Computed values

At the PET-OMat-S (machine-learned potential) level, MnFe8 (#139) shows a conventional cell volume (Z = 2) of 203.9 Å³.

At the r²SCAN level, Li2SiF6 (P21212) shows a conventional cell volume of 173.5 Å³ and a number of atoms in the cell of 18.

At the PBE0 level, dilithium metasilicate (Li2SiO3) (#36) shows a conventional cell volume of 235.2 Å³ and a number of atoms in the cell of 24.

At the r²SCAN+SOC level, Ti6ZnSi (#187) shows a conventional cell volume (Z = 1) of 125.8 Å³.

According to PBEsol, Cs3NaMoWO8 (#156) has a conventional cell volume of 282.0 Å³, a number of formula units Z of 1 and a volume per atom of 20.14 Å³.

At the PBE0 level, Zn7CrHf8F48 (#12) shows a conventional cell volume (128 atoms) of 2098 Å³ and a volume per atom of 16.39 Å³.

At the r²SCAN level, Ba2Zn3AlGe4 (P-4m2) shows a conventional cell volume of 218.2 Å³ and a number of formula units Z of 1.

According to r²SCAN+rVV10, AcTl2O (P4/nmm) has a conventional cell volume of 207.0 Å³ and a number of formula units Z of 2.

According to MACE-MPA-0 (machine-learned potential), EuMgSb (#139) has a conventional cell volume (Z = 4) of 346.5 Å³ and a volume per atom of 28.87 Å³.

According to PBEsol, Li4TaCo3O8 (#166) has a conventional cell volume (hexagonal axes) of 430.9 Å³, a number of atoms in the cell of 48 and a volume per atom of 8.977 Å³.

According to r²SCAN, Zr4WGe3 (#140) has a conventional cell volume of 590.3 Å³ and a number of formula units Z of 4.

At the PBE level, Tm2Co5Sn9 (#139) shows a conventional cell volume (32 atoms) of 624.6 Å³.

According to MACE-MPA-0 (machine-learned potential), Ag3Cu5O4 (#5) has a conventional cell volume of 363.7 Å³, a number of atoms in the cell of 24 and a volume per atom of 15.15 Å³.

According to PBEsol, AuInTe2 (#156) has a conventional cell volume of 130.9 Å³, a number of atoms in the cell of 4 and a volume per atom of 32.73 Å³.

According to PBE, SiO2 (Cm) has a conventional cell volume (72 atoms) of 1390 Å³.

At the MS2 level, cubic ZnIn2S4 (Fd-3m) shows a conventional cell volume of 1198 Å³, a number of formula units Z of 8 and a volume per atom of 21.40 Å³.

At the r²SCAN+rVV10 level, BiTh2N2 (#139) shows a conventional cell volume (10 atoms) of 230.5 Å³.

According to LDA, LaPtCu4 (#216) has a conventional cell volume of 345.5 Å³ and a number of atoms in the cell of 24.

At the rSCAN level, NaLaHf2O6 (#225) shows a conventional cell volume of 539.7 Å³ and a number of atoms in the cell of 40.

According to r²SCAN, Li2Cd2O3 (R-3m) has a conventional cell volume (hexagonal axes) of 229.9 Å³, a number of atoms in the cell of 21 and a volume per atom of 10.95 Å³.

At the r²SCAN+rVV10 level, calcium gadolinium oxoborate (Ca4GdO(BO3)3) (#8) shows a conventional cell volume (Z = 2) of 445.3 Å³.

At the r²SCAN+rVV10 level, hexagonal lanthanum tribromide (#176) shows a conventional cell volume of 247.5 Å³ and a number of atoms in the cell of 8.

According to LDA, Ta2Nb3 (Fmmm) has a conventional cell volume (20 atoms) of 347.5 Å³.

At the LDA level, HfWIr2O8 (#47) shows a conventional cell volume (12 atoms) of 131.4 Å³ and a volume per atom of 10.95 Å³.